Boltzmann equation in r2SCAN+U+rVV10 predicts that MnV5Cl12 in C2/m (remark: without scattering by spins) has a smallest principal value of the lattice thermal conductivity tensor at 300 K from the Boltzmann transport equation with r²SCAN+U of 1.04 W/m-K, a κ_lat anisotropy ratio (max/min) at 300 K from BTE calculations using r2SCAN with a Hubbard U correction of 11.68 and an average lattice thermal conductivity at 300 K (dispersion-corrected r2SCAN+U) of 7.8 W/m-K.